We ran r2SCAN+SOC on electrons in Y3ONS2 (C2/m) and found that its Seebeck coefficient (1e+18 cm⁻³ doping, 600 K) is -650 μV K⁻¹, its Seebeck coefficient (1e+19 cm⁻³ doping, 600 K) is -452 μV K⁻¹, its Seebeck coefficient (1e+20 cm⁻³ doping, 600 K) is -256 μV K⁻¹ and its Seebeck coefficient (1e+21 cm⁻³ doping, 600 K) is -86 μV K⁻¹.

When Mg2Ge2As3P (C2) is calculated with DFT (r2SCAN), the distance to the convex hull is 12 meV per atom, the cohesive energy E_c is 3.26 eV atom⁻¹ and the crystallographic density D_x is 3.89 g cm⁻³.